DFT results

crystal  symmetry  system  functional  remark  result
Na$_{3}$AmTa$_{4}$O$_{12}$  Amm2, no. 38  -  DFT (r2SCAN)  -  size of the spin moment per americium atom with spin-orbit interaction included 5.94 Bohr magnetons; net μ$_{spin}$ (SOC) 6.27 μB per formula unit
Rb2Zr(PO4)2  P-3  -  DFT (r2SCAN)  -  occupation n_4p per Rb atom 6.0; DOS-weighted average of E − E$_{VBM}$ over occupied Rb 4p states -8.57 eV; occupation n_4d per Zr atom 1.7; DOS-weighted average of E − E$_{VBM}$ over occupied Zr 4d states -3.86 eV; occupation n_3p per P atom 1.0; DOS-weighted average of E − E$_{VBM}$ over occupied P 3p states -4.67 eV
Ba$_{2}$LaNbO$_{6}$  C2/m, no. 12  under uniaxial strain of -2% in the [100] direction  PET-MAD-S 1.6 (machine-learned potential)  without LO-TO splitting  highest phonon wavenumber at q = 0 (without LO–TO splitting) 752 1/cm
TaNb$_{2}$Mo$_{5}$(100) surface  I4/mmm, no. 139  9.0 Å thick film  HSE12s  -  electronic density of states near the Fermi level (within about 0.2 eV) 0.638 states/eV per atom
Mg3Mn2O5  I4/mmm  -  PBEsol+DMFT at 600 K, paramagnetic  -  largest instantaneous local magnetic moment along one axis from DMFT 4.85 Bohr magnetons; largest long-lived local moment of the paramagnet along a single axis from dynamical mean-field theory 4.83 Bohr magnetons; E$_{g}$ (DMFT, paramagnetic) 3.4 eV
La$_{2}$Y$_{3}$Pd$_{2}$  C2/m, no. 12  -  DFT (r2SCAN)  metallic, and in good metals electrons carry most of the heat  bulk-to-shear modulus ratio 2.36; compressional wave velocity 3.44 km s⁻¹; transverse elastic wave velocity v$_{t}$ 1.79 km s⁻¹; Debye velocity 2.01 km s⁻¹; T$_{Debye}$ 195 K; glass limit of κ$_{lat}$ 0.42 W/mK
C$_{17}$H$_{9}$ClO$_{3}$  P$\bar{1}$, no. 2  -  r2SCAN+rVV10  -  E$_{hull}$ 265 meV atom⁻¹; crystal binding energy relative to isolated atoms 5.53 eV/atom; mass per unit volume 1.53 g cm⁻³
BaIn$_{2}$As$_{2}$O$_{7}$  R32, no. 155  -  DFT (r2SCAN)  -  average Bader volume per Ba atom 26.9 Å³; average Bader volume per In atom 15.6 Å³; average Bader volume per As atom 21.7 Å³; average Bader volume per O atom 18.5 Å³
YCuZnP$_{2}$  P3m1, no. 156  -  DFT (r2SCAN)  -  Y-projected mean phonon frequency 148 1/cm; Cu-projected mean phonon frequency 116 1/cm; Zn-projected mean phonon frequency 140 1/cm; P-projected mean phonon frequency 281 1/cm
Rb$_{3}$Ag$_{2}$PdBr$_{9}$  P$\bar{3}$m1, no. 164  -  r2SCAN+rVV10  -  absorption cross section per particle volume (C$_{abs}$/V) for a small sphere immersed in water, 400 to 700 nm 28 μm²/μm³; absorption cross section per particle volume (C$_{abs}$/V) for a small sphere immersed in water, 700 to 1350 nm 21 μm²/μm³
PdSn/3C-SiC(110)  -  -  r2SCAN with HSE06 band edges  this method failed its lab check  Schottky barrier to the conduction band 0.51 eV; Schottky barrier to the valence band 1.71 eV
Sc$_{2}$Te$_{3}$  R$\bar{3}$, no. 148  at T = 300 K  r2SCAN+rVV10  -  third-order force as a percentage of the second-order force for classical thermal displacements 19; four-phonon percentage of the total scattering rate of heat-carrying phonons 5; off-diagonal contribution to lattice thermal conductivity in percent 4
Ba$_{2}$MgAg$_{3}$Al$_{4}$  P$\bar{4}$m2, no. 115  -  DFT (r2SCAN)  -  N_5d(E$_{F}$) of Ba in states/(eV·Ba atom) 0.81; N_4d(E$_{F}$) of Ag in states/(eV·Ag atom) 0.069; N_3p(E$_{F}$) of Al in states/(eV·Al atom) 0.93
Y$_{2}$Cu$_{4}$Zn$_{3}$Al  P$\bar{4}$m2, no. 115  -  DFT (r2SCAN)  -  ρλ along the worst axis 17.5 ×10⁻¹⁶ Ω m²
orthorhombic Y$_{3}$TaO$_{7}$(010)/HfO$_{2}$(010) (Pbca) interface  -  -  r2SCAN+rVV10  -  work of separation 1.80 J m-2; shortest distance across the interface 1.99 Å; interfacial dipole shift 0.267 eV
Li2RbS4Sb  I-42m  -  r2SCAN+rVV10  -  average Bader volume per Rb atom 25.3 Å³; average Bader volume per Li atom 4.3 Å³; average Bader volume per Sb atom 18.2 Å³; average Bader volume per S atom 36.1 Å³
Ag$_{3}$MnO$_{4}$  C2/c, no. 15  -  r2SCAN+U  -  average Bader volume per Ag atom 18.2 Å³; average Bader volume per Mn atom 7.7 Å³; average Bader volume per O atom 13.0 Å³
ordered In$_{0.6}$Ga$_{0.4}$As(100) surface  C2, no. 5  14.0 Å thick film  hybrid DFT (HSE06)  -  surface ionization potential (IP) 4.72 eV
TiV2C3  C2/m  -  DFT (r2SCAN)  -  elastic modulus c$_{46}$ 19.2 GPa
Pb(001)/TaN-terminated Ta$_{2}$N($\bar{1}$2$\bar{1}$1) (ε-Fe2N structure)  -  -  r2SCAN+rVV10  -  work of separation 1.81 J m-2; work of adhesion W$_{ad}$ (at most 2γ_metal) 0.93 J m-2; equilibrium contact angle 0 °; interface spacing 2.35 Å
shandite-type Ni$_{3}$In$_{2}$S$_{2}$  -  -  DFT (r2SCAN)  -  temperature coefficient of resistivity at room temperature 0.38 % per K; ρ(77 K) 3.8 μΩ cm; resistivity of a 8 nm nanowire along the most favorable of the three axes at room temperature 40 μΩ cm; current-weighted average electron MFP ⟨ℓ⟩ at room temperature 8.9 nm; Drude momentum relaxation time at room temperature 18 fs; Wiedemann–Franz electronic thermal conductivity at room temperature 29 W/mK
Ba$_{4}$Mg$_{6}$F$_{19}$  I23, no. 197  -  DFT (r2SCAN)  -  heat of formation -3.87 eV/atom
IrRu  R$\bar{3}$m, no. 166  -  SCAN  -  electronic density of states near the Fermi level (within about 0.2 eV) 0.797 states/eV per atom; average electron speed at the Fermi level 7.681 10⁵ m/s
Rb$_{3}$ReO$_{4}$  Imm2, no. 44  +2.4% [001] uniaxial strain, lateral dimensions fixed  AM05  -  theoretical E$_{gap}$ 1.70 eV
La$_{3}$Fe$_{2}$Al$_{3}$  C2/m, no. 12  -  r2SCAN with spin–orbit coupling  -  magnetocrystalline anisotropy energy per unit volume 0.57 MJ/m³; MCA energy 0.33 meV per magnetic atom; μ₀H_a 6.3 T; magnetic hardness parameter κ 3.76; upper bound on (BH)_max 10 kJ/m³; spin magnetisation 0.22 T
K$_{2}$WO$_{3}$S  C2/m, no. 12  -  DFT (r2SCAN)  -  effective hole mass parallel to b 1.8 mₑ; hole mass m$_{h}$ at 22 degrees from [101] 6.9 mₑ
AlTaO4  I41md  interstitial O  r2SCAN with HSE06 band edges  further charges may be stable  (2-/0) defect level above the top of the valence band 2.25 eV; (2-/0) defect level below the bottom of the conduction band 2.02 eV
Ba$_{6}$PtAs$_{2}$N  P2$_{1}$/c, no. 14  -  r2SCAN+rVV10  -  saturation magnetization 0.034 T; spin polarisation at the Fermi level 70 %
orthorhombic Sc$_{2}$Mo$_{3}$O$_{12}$  -  $\mathrm{Tb_{Sc}}$, growth conditions most conducive to defect formation  r2SCAN with HSE06 band edges  further charges may be stable  ΔE$_{f}$(q = 0) with the Fermi energy at the VBM 0.20 eV
Ca$_{2}$Pd$_{6}$Ge  C2/m, no. 12  -  DFT (r2SCAN)  -  shortest Pd–Ge bond length 2.44 Å; shortest Ca–Pd bond length 2.95 Å
Mo$_{2}$PtCo  Pmm2, no. 25  -  DFT-PBEsol  -  minimum optical phonon frequency ω$_{min}$ at the Γ point (imaginary modes negative) 126.3 1/cm
RbIBr$_{6}$  P$\bar{1}$, no. 2  -  WC  doubtful: it includes the strain energy of another functional's geometry  heat of formation -0.69 eV/atom